DFT results

Sc₂TiNiCu₂Al₃ (No. 38) / r2SCAN meta-GGA / unsigned quadrupole coupling constant (QCC) of Ti 4.95 MHz / highest nuclear quadrupole resonance frequency of titanium 0.980 MHz / principal EFG component Vzz at the Ni site 3.06 ×10²¹ V/m² / asymmetry parameter of the electric field gradient at Ni 0.12 / unsigned quadrupole coupling constant (QCC) of Ni 12.0 MHz / highest nuclear quadrupole resonance frequency of nickel 6.00 MHz
RbKUCl₆ (No. 163) / r2SCAN+U / unsigned quadrupole coupling constant (QCC) of K 1.16 MHz / highest nuclear quadrupole resonance frequency of potassium 0.578 MHz / principal EFG component Vzz at the Cl site 4.10 ×10²¹ V/m² / asymmetry parameter of the electric field gradient at Cl 0.34 / unsigned quadrupole coupling constant (QCC) of Cl 8.09 MHz / highest nuclear quadrupole resonance frequency of chlorine 4.12 MHz
ZrTi₂Co₉ (No. 166) / r2SCAN meta-GGA / unsigned quadrupole coupling constant (QCC) of Ti 8.32 MHz / highest nuclear quadrupole resonance frequency of titanium 1.78 MHz
ScMg₃Zr₃ (No. 176) / r2SCAN meta-GGA / unsigned quadrupole coupling constant (QCC) of Mg 2.96 MHz / highest nuclear quadrupole resonance frequency of magnesium 0.885 MHz / principal EFG component Vzz at the Zr site 4.67 ×10²¹ V/m² / asymmetry parameter of the electric field gradient at Zr 1 / unsigned quadrupole coupling constant (QCC) of Zr 19.9 MHz / highest nuclear quadrupole resonance frequency of zirconium 5.25 MHz